{"compound": "HfRhPdZn", "space_group": "I-4m2", "method": "SCAN", "volume of the unit cell [Å³]": 121.1, "number of formula units Z": 2}
{"compound": "Li2MgCl2Br2", "space_group": "Cmmm", "method": "HSE06 hybrid DFT", "conventional cell volume [Å³]": 303.5, "number of formula units Z": 2}
{"compound": "MgCdHgTe3", "space_group": "P-4m2", "method": "PET-OMAD-S (machine-learned potential)", "volume of the conventional unit cell [Å³]": 408.7, "number of atoms in the cell": 12, "volume per atom [Å³]": 34.06}
{"compound": "DyFeB4", "space_group": "Pbam", "method": "r2SCAN meta-GGA", "unit cell volume (24 atoms) [Å³]": 228.7}
{"compound": "GeNb2O7", "space_group": "P-1", "method": "r²SCAN+rVV10", "volume of the conventional unit cell (Z = 2) [Å³]": 206.0}
{"compound": "Cu8P2S5", "space_group": "Cm", "method": "r2SCAN meta-GGA", "unit cell volume (Z = 2) [Å³]": 475.8}
{"compound": "Hf2NbTe6", "space_group": "P-31m", "method": "r²SCAN+D3(BJ)", "conventional cell volume (9 atoms) [Å³]": 262.3}
{"compound": "Ni9GaGe2", "space_group": "P-3m1", "method": "HISS", "remark": "doubtful", "unit cell volume [Å³]": 134.1, "number of formula units Z": 1}